DFT results

## Tl2Te (thallous telluride) (C2/c)
optB86b-vdW results
formation enthalpy: -0.3 eV atom⁻¹
measured: formation enthalpy = -19.2 kcal/mol (298 K)